Calculated properties

CH₆Cl₆N₃Sb [P2₁/c, no. 14]
functional: r2SCAN+rVV10
mean Sb Bader volume: 12.2 Å3
mean C Bader volume: 4.0 Å3
mean N Bader volume: 16.4 Å3
mean H Bader volume: 3.1 Å3
mean Cl Bader volume: 31.2 Å3

K₃LiTe₆U₂ [C2/m, no. 12]
functional: r2SCAN+rVV10
mean K Bader volume: 22.4 Å3
mean Li Bader volume: 4.6 Å3
mean U Bader volume: 22.9 Å3
mean Te Bader volume: 50.6 Å3

Zn₂Zr₃ [P4/mmm, no. 123]
functional: r²SCAN
mean Zr Bader volume: 19.0 Å3
mean Zn Bader volume: 20.1 Å3

AlCa₄In [C2/c, no. 15]
functional: r²SCAN
mean Ca Bader volume: 18.9 Å3
mean In Bader volume: 72.9 Å3
mean Al Bader volume: 45.4 Å3

Al₄Ga₂La₃ [C2/m, no. 12]
functional: r²SCAN
mean La Bader volume: 24.9 Å3
mean Ga Bader volume: 32.0 Å3
mean Al Bader volume: 21.7 Å3

C₇Cs₃Cu₂N₇S₇Sr [I4̄2m, no. 121]
functional: r²SCAN
mean Cs Bader volume: 38.3 Å3
mean Sr Bader volume: 17.2 Å3
mean Cu Bader volume: 14.3 Å3
mean C Bader volume: 11.1 Å3
mean N Bader volume: 20.9 Å3
mean S Bader volume: 28.3 Å3

CaLa2YS4 [P2/m]
functional: r²SCAN
mean Ca Bader volume: 13.1 Å3
mean La Bader volume: 22.9 Å3
mean Y Bader volume: 15.5 Å3
mean S Bader volume: 28.8 Å3

Y2IrAgC [P4/mmm]
functional: r²SCAN
mean Y Bader volume: 15.4 Å3
mean Ir Bader volume: 25.8 Å3
mean Ag Bader volume: 28.4 Å3
mean C Bader volume: 11.9 Å3

C₂H₅ClN₆PbS [P2₁/c, no. 14]
functional: r2SCAN+rVV10
mean Pb Bader volume: 24.4 Å3
mean C Bader volume: 5.8 Å3
mean N Bader volume: 12.7 Å3
mean H Bader volume: 3.5 Å3
mean S Bader volume: 28.3 Å3
mean Cl Bader volume: 34.0 Å3

C₂₀H₁₄N₂O₈ [P1̄, no. 2]
functional: r2SCAN+rVV10
mean C Bader volume: 8.9 Å3
mean H Bader volume: 4.3 Å3
mean O Bader volume: 17.7 Å3
mean N Bader volume: 13.5 Å3

Ti2Nb4Ga3C3 [C2/c]
functional: r²SCAN
mean Ti Bader volume: 9.6 Å3
mean Nb Bader volume: 13.8 Å3
mean Ga Bader volume: 20.0 Å3
mean C Bader volume: 11.7 Å3

Co3Ni2Ir4 [C2/m]
functional: r²SCAN
mean Co Bader volume: 9.9 Å3
mean Ni Bader volume: 10.9 Å3
mean Ir Bader volume: 15.4 Å3

Na₂P₂Rb₂Se₆ [C2/m, no. 12]
functional: r2SCAN+rVV10
mean Rb Bader volume: 29.1 Å3
mean Na Bader volume: 9.7 Å3
mean P Bader volume: 15.1 Å3
mean Se Bader volume: 39.6 Å3

AlIn₂Sr₈ [Immm, no. 71]
functional: r²SCAN
mean Sr Bader volume: 27.1 Å3
mean In Bader volume: 73.6 Å3
mean Al Bader volume: 73.9 Å3

C₈H₁₀N₂O₇S [P1̄, no. 2]
functional: r2SCAN+rVV10
mean C Bader volume: 8.6 Å3
mean H Bader volume: 3.3 Å3
mean O Bader volume: 17.5 Å3
mean N Bader volume: 16.2 Å3
mean S Bader volume: 5.2 Å3

Sc4Ag3Au2 [P-3m1]
functional: r²SCAN
mean Sc Bader volume: 11.8 Å3
mean Ag Bader volume: 23.3 Å3
mean Au Bader volume: 29.1 Å3

Bi₄Ca₁₀O₃ [I4/mmm, no. 139]
functional: r2SCAN+rVV10
mean Ca Bader volume: 14.7 Å3
mean Bi Bader volume: 53.3 Å3
mean O Bader volume: 16.5 Å3

AlInMg₁₄ [P4/mmm, no. 123]
functional: r²SCAN
mean Mg Bader volume: 17.1 Å3
mean In Bader volume: 55.4 Å3
mean Al Bader volume: 58.4 Å3

Mo4Mn2Al3C3 [C2/c]
functional: r²SCAN
mean Mo Bader volume: 15.7 Å3
mean Mn Bader volume: 11.6 Å3
mean Al Bader volume: 13.1 Å3
mean C Bader volume: 9.3 Å3

BaZn2F6 [C2/m]
functional: r²SCAN
mean Ba Bader volume: 25.5 Å3
mean Zn Bader volume: 8.9 Å3
mean F Bader volume: 15.8 Å3

AuLa₂NiZn [P2₁/m, no. 11]
functional: r²SCAN
mean La Bader volume: 23.5 Å3
mean Ni Bader volume: 18.9 Å3
mean Au Bader volume: 31.0 Å3
mean Zn Bader volume: 18.0 Å3

YAsTe [Pnma]
functional: r2SCAN+rVV10
mean Y Bader volume: 15.5 Å3
mean As Bader volume: 24.8 Å3
mean Te Bader volume: 35.0 Å3

MgZn3S4 [P-43m]
functional: r²SCAN
mean Mg Bader volume: 6.2 Å3
mean Zn Bader volume: 13.3 Å3
mean S Bader volume: 29.1 Å3

Te [R-3m]
functional: r2SCAN+rVV10
mean Te Bader volume: 34.2 Å3